First-principles data

GeSiC (space group #156) / GGA-PBEsol / volume of the unit cell 82.12 Å³ / number of formula units Z 2
Be3MgRbF9 (space group #188) / r²SCAN / unit cell volume 366.5 Å³ / number of atoms in the cell 28
PtRhMo (space group #44) / r²SCAN / cell volume V (Z = 2) 88.02 Å³
TaW8 (space group I4/mmm) / GGA-PBEsol / volume of the conventional unit cell 285.2 Å³ / number of atoms in the cell 18 / volume per atom 15.84 Å³
V2RuO6 (space group #2) / r2SCAN+U / volume of the conventional unit cell 211.9 Å³ / number of formula units Z 2 / volume per atom 11.77 Å³
HgSr2Ge (space group #139) / WC / volume of the unit cell 230.7 Å³ / number of atoms in the cell 8
Ga5InB2N8 (space group #160) / r²SCAN / volume of the conventional unit cell (hexagonal axes) 506.9 Å³ / number of formula units Z 3
SrSi4O9 (space group #150) / r²SCAN / conventional cell volume (Z = 3) 472.5 Å³ / volume per atom 11.25 Å³
Al2Ga5P2As5 (space group #160) / MACE-MPA-0 (machine-learned potential) / unit cell volume (hexagonal axes) 956.5 Å³ / number of atoms in the cell 42
NiCuAg2O4 (space group #10) / r2SCAN+U / unit cell volume 92.80 Å³ / number of atoms in the cell 8
AlRh2Mn2 (space group #139) / r²SCAN / unit-cell volume 137.6 Å³ / number of formula units Z 2
CaB2GeO6 (space group R-3) / vdW-DF2 / unit-cell volume (hexagonal axes) 324.5 Å³ / number of atoms in the cell 30